orthorhombic O8PuRhSc2 [Cmmm] by r2SCAN meta-GGA => cell volume (24 atoms) 292.3 Å³, volume per atom 12.18 Å³
cubic Ir3Mn4Rh4RuSi4 [P-43m] by MACE-MPA-0 (machine-learned potential) => volume of the conventional unit cell 213.9 Å³, number of formula units Z 1, volume per atom 13.37 Å³
rhombohedral GePdS [R3] by r2SCAN meta-GGA => unit-cell volume (hexagonal axes) 621.4 Å³, number of formula units Z 12, volume per atom 17.26 Å³
orthorhombic HfO2 [Pmn2_1] by MACE-MPA-0+D3(BJ) (machine-learned potential) => volume of the unit cell 66.65 Å³, number of atoms in the cell 6
MnCoB [Ima2] by r²SCAN+rVV10 => conventional cell volume (Z = 4) 110.1 Å³
triclinic AgTa2Te6Y [P-1] by r²SCAN+rVV10 => cell volume 1116 Å³, number of atoms in the cell 40, volume per atom 27.90 Å³
monoclinic Cd3SSe2 [Cc] by r²SCAN+rVV10 => conventional cell volume 653.0 Å³, number of formula units Z 4, volume per atom 27.21 Å³
cubic InO3Ti [Pm-3m] by r2SCAN meta-GGA => cell volume 58.47 Å³, number of formula units Z 1
Nd3Mn11B4 [P6/mmm] by DFT (PBE) => volume of the unit cell 243.5 Å³, number of atoms in the cell 18
tetragonal CoCuNb2 [I4/mmm] by DFT (PBEsol) => cell volume 225.8 Å³, number of atoms in the cell 16
corundum-type Mg4O9Ta2 [P-3c1] by r²SCAN+D3 => volume of the unit cell (Z = 2) 319.5 Å³
C15 YIr2 [Fd-3m] by rev-vdW-DF2 => unit cell volume 428.9 Å³, number of formula units Z 8, volume per atom 17.87 Å³